Calculated properties

Calculations on AlCdCuS₃ (space group Cm, no. 8) with r²SCAN + SOC (remark: The undoped crystal's own electrons and holes change the coefficient by 10 μV/K or more up to 10¹⁸ per cm³ at 900 K, and the second set's often at heavier doping and lower temperature too. Those values hang on the gap, and on giving electrons and holes the same relaxation time. r2SCAN usually makes a gap too narrow. HSE06 gives these bands a gap of 1.93 eV) yield a undoped carriers of each sign (600 K) of 1.6e+15 per cm³ and a undoped carriers of each sign (900 K) of 9.2e+16 per cm³.